First-principles data

CdIn2GeAs4 (I-42m), As vacancy | r2SCAN+rVV10 with HSE06 band edges | zero-phonon energy for hole capture at a centre of charge 0 0.32 eV | Franck–Condon shift for hole capture at charge 0 0.20 eV | mean energy of the phonons coupled to hole capture by a centre of charge 0 11 meV | classical hole capture barrier from the configuration coordinate diagram (initial charge 0) 0.02 eV